Calculated properties

PET-OMAD-S+D3(BJ) (machine-learned potential) predicts that Al3GaTe2SeS (P3m1) has a volume of the unit cell of 200.6 Å³ and a number of formula units Z of 1.
r2SCAN+U gives rhombohedral F6MnSr (R-3, #148) a volume of the unit cell (hexagonal axes) of 348.2 Å³, a number of atoms in the cell of 24 and a volume per atom of 14.51 Å³.
DFT-PBE predicts that rhombohedral NORe (R3m, #160) has a volume of the unit cell (hexagonal axes) of 117.5 Å³, a number of atoms in the cell of 9 and a volume per atom of 13.06 Å³.
DFT-PBEsol gives hexagonal Mo2N3Nb (P-6m2, #187) a volume of the unit cell of 120.4 Å³ and a number of formula units Z of 2.
PET-OMat-S (machine-learned potential) gives tetragonal Au6MgPd (I4/mmm, #139) a volume of the unit cell (16 atoms) of 279.4 Å³.
DFT (r2SCAN) predicts that α-zinc pyrovanadate (C2/c, #15) has a volume of the unit cell (44 atoms) of 579.5 Å³.
r2SCAN+U+rVV10 predicts that orthorhombic FeO4ScSr (Pmn2_1, #31) has a volume of the unit cell (Z = 2) of 215.9 Å³.
DFT (r2SCAN) predicts that cubic Hf2Pd (Fm-3m, #225) has a volume of the unit cell of 263.6 Å³ and a number of atoms in the cell of 12.